Simulation summary

SrAgAl (P-62m) was studied in PET-MAD-S 1.6 (machine-learned potential), where its cell volume V (9 atoms) equals 225.7 Å³ and its volume per atom equals 25.08 Å³. HfTaB2 (P4/mmm) was studied in r2SCAN meta-GGA, where its volume of the conventional unit cell equals 51.60 Å³, its number of formula units Z equals 1 and its volume per atom equals 12.90 Å³. YTi2Al4 (I4/mmm) was studied in r2SCAN meta-GGA, where its cell volume equals 256.4 Å³ and its number of formula units Z equals 2. Ta3WS8 (Pma2) was studied in r²SCAN+rVV10, where its unit cell volume (72 atoms) equals 1402 Å³. rutile HfO2 was studied in DFT (PBE), where its cell volume V equals 76.14 Å³, its number of formula units Z equals 2 and its volume per atom equals 12.69 Å³. Within r2SCAN meta-GGA, CsLuCr2O8 (P-3m1) is found to have a unit cell volume (12 atoms) of 230.8 Å³ and a volume per atom of 19.23 Å³. NiCo2SiGe (P-6m2) was studied in DFT (PBE), where its cell volume V equals 61.96 Å³ and its number of atoms in the cell equals 5. Within r2SCAN meta-GGA, CeGdS2 (R-3m) is found to have a unit-cell volume (hexagonal axes, 12 atoms) of 276.8 Å³. Within r2SCAN meta-GGA, Ta2W3Al6 (Amm2) is found to have a volume of the conventional unit cell of 343.2 Å³, a number of formula units Z of 2 and a volume per atom of 15.60 Å³. Within DFT (PBEsol), Cs6OI4 (R-3c) is found to have a volume of the conventional unit cell (hexagonal axes, Z = 6) of 3173 Å³. Within PET-OMat-S+D3(BJ) (machine-learned potential), SrYAgSSe2 (Cmcm) is found to have a volume of the conventional unit cell of 567.3 Å³ and a number of atoms in the cell of 24. MgZnGe2O6 (R3) was studied in DFT (PBEsol), where its unit cell volume (hexagonal axes) equals 296.0 Å³ and its number of formula units Z equals 3. Within r2SCAN meta-GGA, Na6Ca3U2O12 (C2) is found to have a cell volume (Z = 2) of 651.8 Å³. Within r²SCAN+U, SrLaFeSnO6 (Pc) is found to have a unit cell volume (20 atoms) of 256.0 Å³. Within DFT (PBEsol), Sc4InGaN2 (P-6m2) is found to have a volume of the conventional unit cell of 128.5 Å³ and a number of formula units Z of 1. Within r2SCAN meta-GGA, Rb4MgZnO4 (I222) is found to have a unit cell volume of 377.2 Å³, a number of atoms in the cell of 20 and a volume per atom of 18.86 Å³.